Computed values

Task: estimate the r2SCAN+rVV10 result for a Rh substitutional on Co (Rh_Co) in delafossite CoPdO2 in R-3m (1 in 7).
Answer: D(E) averaged from about 0.4 eV below to about 0.4 eV above E_F 0.178 states/eV per atom

Q: What does DFT-PBEsol give for tetragonal PbSnPd4Sc4 in P4/mbm?
A: The D(E) averaged from about 0.4 eV below to about 0.4 eV above E_F is 0.514 states/eV per atom and the energy relative to the P4/m ordering is 1.834 meV per atom.

Task: estimate the OFR2 result for orthorhombic CuPd2V in Fmmm.
Answer: D(E) averaged from about 0.4 eV below to about 0.4 eV above E_F 0.744 states/eV per atom and highest spin magnetic moment among all atomic sites 1.517 Bohr magnetons

Task: estimate the DFT-PBEsol result for a Hf substitutional on Sc (Hf_Sc) (8-fold site) in hexagonal Sc5Si3 in P6_3/mcm (1 in 30).
Answer: D(E) averaged from about 0.4 eV below to about 0.4 eV above E_F 0.709 states/eV per atom

Q: What does DFT-r2SCAN give for hexagonal Al3Pd2Y in P6/mmm?
A: The D(E) averaged from about 0.4 eV below to about 0.4 eV above E_F is 0.394 states/eV per atom.

Task: estimate the DFT-r2SCAN result for neutral W on the Ge site (W_Ge) in cubic RuWGe2 in Fm-3m (32-atom cell).
Answer: D(E) averaged from about 0.4 eV below to about 0.4 eV above E_F 0.900 states/eV per atom

Q: What does r2SCAN+rVV10 give for rhombohedral Cr3TiTe8 in R-3m?
A: The D(E) averaged from about 0.4 eV below to about 0.4 eV above E_F is 0.401 states/eV per atom and the highest spin magnetic moment among all atomic sites is 3.090 Bohr magnetons.

Task: estimate the revTPSS result for orthorhombic ZnNiPtTi in F222 (remark: doubtful: the average over energy may be far from the value at the Fermi level itself, and can even change the other way).
Answer: D(E) averaged from about 0.4 eV below to about 0.4 eV above E_F 0.658 states/eV per atom

Q: What does DFT-r2SCAN give for tetragonal Ni9CrSc2 in P4/mmm (on the lattice of Sc2CrPt9)?
A: The D(E) averaged from about 0.4 eV below to about 0.4 eV above E_F is 1.081 states/eV per atom, the near-E_F spin polarization is -20.79 % and the highest spin magnetic moment among all atomic sites is 3.481 Bohr magnetons.

Q: What does optB88-vdW give for cubic ZnRhSc2 in Fm-3m?
A: The D(E) averaged from about 0.4 eV below to about 0.4 eV above E_F is 0.659 states/eV per atom.

Q: What does DFT-PBEsol give for Cu12Zn3Sn in P4/mmm?
A: The D(E) averaged from about 0.4 eV below to about 0.4 eV above E_F is 0.288 states/eV per atom.

Task: estimate the DFT-HSE06 result for hexagonal Zn5Au in P-62m.
Answer: D(E) averaged from about 0.4 eV below to about 0.4 eV above E_F 0.153 states/eV per atom, polycrystalline shear modulus in the Voigt-Reuss-Hill approximation 52.12 GPa, Hill-averaged Young's modulus 132.4 GPa, C11 161.2 GPa, C12 51.67 GPa and C13 73.34 GPa

Q: What does BEEF-vdW give for a La substitutional on Sr (La_Sr) (next to 3 Au and 4 Cu) in monoclinic CuAuSr2 in P2_1/m (1 in 16)?
A: The D(E) averaged from about 0.4 eV below to about 0.4 eV above E_F is 0.574 states/eV per atom.

Q: What does DFT-r2SCAN give for orthorhombic Al2Ta in Pnma?
A: The D(E) averaged from about 0.4 eV below to about 0.4 eV above E_F is 0.364 states/eV per atom.

Q: What does HSE12 give for a neutral vacant Pd site (Va_Pd) (6-fold site) in rhombohedral Ni2PdCa in R-3m (36-atom cell)?
A: The D(E) averaged from about 0.4 eV below to about 0.4 eV above E_F is 0.243 states/eV per atom, the near-E_F spin polarization is -16.61 %, the net spin magnetisation per cell is 12.39 Bohr magnetons and the highest spin magnetic moment among all atomic sites is 0.901 Bohr magnetons.

Q: What does DFT-PBEsol give for neutral Fe on the Ta site (Fe_Ta) in trigonal FeTa2K3O9 in P-3m1 (30-atom cell) (remark: doubtful: the moment doesn't fit the electron count, so bands are partly filled on this k-mesh)?
A: The D(E) averaged from about 0.4 eV below to about 0.4 eV above E_F is 0.301 states/eV per atom, the near-E_F spin polarization is -38.48 %, the net spin magnetisation per cell is 9.106 Bohr magnetons and the highest spin magnetic moment among all atomic sites is 2.034 Bohr magnetons.

Q: What does HSE12s give for trigonal Zn2Ni2Ge in P-3m1?
A: The D(E) averaged from about 0.4 eV below to about 0.4 eV above E_F is 0.338 states/eV per atom.

Q: What does DFT (LDA) give for neutral Ge on the Si site (Ge_Si) (site 5 of 5) in monoclinic SnSi5CGe5 in Cm (36-atom cell)?
A: The D(E) averaged from about 0.4 eV below to about 0.4 eV above E_F is 0.090 states/eV per atom.

Q: What does DFT-PBEsol give for a Mo substitutional on Mn (Mo_Mn) in cubic MnW2Ti in F-43m (1 in 8)?
A: The D(E) averaged from about 0.4 eV below to about 0.4 eV above E_F is 0.668 states/eV per atom.

Task: estimate the DFT-PBEsol result for monoclinic AlCo2FeC in P2/m.
Answer: D(E) averaged from about 0.4 eV below to about 0.4 eV above E_F 0.821 states/eV per atom, near-E_F spin polarization -16.06 % and highest spin magnetic moment among all atomic sites 0.377 Bohr magnetons

Q: What does DFT-HSE06 give for an As substitutional on Ge (As_Ge) (4-fold site) in monoclinic IrTi2Ge2 in C2/m (1 in 12)?
A: The D(E) averaged from about 0.4 eV below to about 0.4 eV above E_F is 0.411 states/eV per atom.

Q: What does DFT-PBEsol give for a neutral vacant Si site (Va_Si) (next to 4 Si, 2 Ta, 1 Ti and 1 V) in monoclinic VTa2TiSi8 in C2 (36-atom cell)?
A: The D(E) averaged from about 0.4 eV below to about 0.4 eV above E_F is 0.449 states/eV per atom.

Q: What does DFT-r2SCAN give for cubic AlTe (aluminum monotelluride) in Fm-3m?
A: The D(E) averaged from about 0.4 eV below to about 0.4 eV above E_F is 0.365 states/eV per atom.

Task: estimate the DFT-HSE06 result for tetragonal In2Ti4Hf2C in I4/mmm.
Answer: D(E) averaged from about 0.4 eV below to about 0.4 eV above E_F 0.621 states/eV per atom

Task: estimate the DFT-PBEsol result for B2 CoHf in Pm-3m.
Answer: D(E) averaged from about 0.4 eV below to about 0.4 eV above E_F 0.976 states/eV per atom, near-E_F spin polarization -5.83 %, highest Γ-point phonon frequency of the simulation cell 175.4 cm-1 and highest spin magnetic moment among all atomic sites 0.515 Bohr magnetons

Task: estimate the HISS result for monoclinic Rh6ZrSc5 in C2/m.
Answer: D(E) averaged from about 0.4 eV below to about 0.4 eV above E_F 0.345 states/eV per atom

Q: What does vdW-DF-C09 give for a Ni substitutional (Ni_In) in bct indium (1 in 32)?
A: The D(E) averaged from about 0.4 eV below to about 0.4 eV above E_F is 0.452 states/eV per atom.

Q: What does optPBE-vdW give for a neutral Sc vacancy in Sc3Ru2In3 in P31m (24-atom cell)?
A: The D(E) averaged from about 0.4 eV below to about 0.4 eV above E_F is 0.746 states/eV per atom.

Q: What does DFT-PBEsol give for tetragonal Zn3Pt12Cr in P4/mmm (-1.5% biaxial strain in the (001) plane, other dimensions held)?
A: The D(E) averaged from about 0.4 eV below to about 0.4 eV above E_F is 0.776 states/eV per atom, the near-E_F spin polarization is 16.62 %, the highest spin magnetic moment among all atomic sites is 2.054 Bohr magnetons, the ΔE vs. the undeformed cell is 11.54 meV per atom and the average of the two in-plane principal stresses (tension taken as positive) is -9.010 GPa.

Q: What does MS0 give for trigonal NbSeS in P-3m1 (P-3m1 order with 25% unlike pairs)?
A: The D(E) averaged from about 0.4 eV below to about 0.4 eV above E_F is 0.526 states/eV per atom.

Q: What does DFT-r2SCAN give for a neutral vacant Al site (Va_Al) (next to 1 Al and 11 Ga) in monoclinic Al3Ga8 in C2/m (44-atom cell)?
A: The D(E) averaged from about 0.4 eV below to about 0.4 eV above E_F is 0.356 states/eV per atom.

Task: estimate the DFT-r2SCAN result for monoclinic In6Cd2ZnY3 in C2/m.
Answer: D(E) averaged from about 0.4 eV below to about 0.4 eV above E_F 0.340 states/eV per atom, highest Γ-point phonon frequency of the simulation cell 181.7 cm-1 and mixing energy relative to YZnIn2 and YCdIn2 in the P4/mmm structure 3.230 meV per atom